crystal & symmetry & system & functional & remark & result \\
\hline
ClMoO$_{4}$Sm & C2/m & neutral point defect V$_{\mathrm{O}}$, under O-rich conditions, 4i site with fractional coordinates 0.46, 0, 0.21 & DFT (r2SCAN) & - & formation energy 5.32 eV \\
orthorhombic perovskite scandium chromite & - & - & r2SCAN+U & - & rms displacement at 298 K (Sc, a) 0.059 Å; rms displacement at 298 K (Sc, b) 0.078 Å; rms displacement at 298 K (Sc, c) 0.067 Å; rms displacement at 298 K (Cr, a) 0.051 Å; rms displacement at 298 K (Cr, b) 0.055 Å; rms displacement at 298 K (Cr, c) 0.054 Å \\
HLa$_{2}$LiO$_{3}$ & Immm & - & DFT (r2SCAN) & - & nearest neighbours (Li–H) 1.78 Å; nearest neighbours (Li–O) 1.89 Å; nearest neighbours (La–O) 2.41 Å \\
orthorhombic LaLuO$_{3}$ (100)/tetragonal CuInSe$_{2}$ (110) & - & - & r2SCAN+rVV10 & - & work of separation 1.13 J/m²; shortest distance across 1.98 Å; interface dipole -1.10 eV \\
Pd$_{3}$Pt & Pm$\bar{3}$m & using the PtNi$_{3}$ cell parameters & hybrid DFT (HSE06) & without LO-TO splitting & highest zone-center phonon frequency 313 cm-1 \\
N$_{5}$Nd$_{4}$Ta & C2/m & - & DFT (r2SCAN) & 4f moments left out & net magnetic moment 0.00 μB/atom \\
Ca$_{6}$Se$_{8}$Zr & Fm$\bar{3}$m & external pressure of 4 GPa & DFT-PBEsol & - & lowest optical phonon at the zone centre (negative if imaginary) 73.34 cm⁻¹; mean electronic relative permittivity 6.617; long-wavelength refractive index (mean over directions) 2.572; birefringence (extraordinary less ordinary index) 0.000 \\
Pm-3m HoHg(110) on Fm-3m TiC(100) & - & - & r2SCAN+rVV10 & - & work of separation 2.35 J/m²; shortest distance across 2.34 Å; contact potential -0.813 eV \\
Na$_{2}$O$_{10}$UW$_{2}$ & P$\bar{1}$ & conduction electrons & HSE06 + SOC & The electrons are so heavy that they may hop rather than move in bands, which the calculation assumes & Seebeck coefficient at 300 K (doping 1e+18 per cm³) -777 μV/K; Seebeck coefficient at 300 K (doping 1e+19 per cm³) -578 μV/K; Seebeck coefficient at 300 K (doping 1e+20 per cm³) -379 μV/K; Seebeck coefficient at 300 K (doping 1e+21 per cm³) -175 μV/K \\
Ag$_{2}$CdSSe$_{3}$Si & Cm & under biaxial strain of -1% in the (001) plane & SevenNet-0 (machine-learned potential) & - & lowest optical phonon at the zone centre (negative if imaginary) 30.34 cm⁻¹ \\
wolframite InTaO4 & P2/c & (010) surface & DFT (r2SCAN) & - & surface ionization energy 7.30 eV \\
CI$_{2}$Y$_{2}$ & P$\bar{3}$m1 & - & r2SCAN+rVV10 & - & nearest neighbours (Y–C) 2.58 Å; nearest neighbours (Y–I) 3.10 Å \\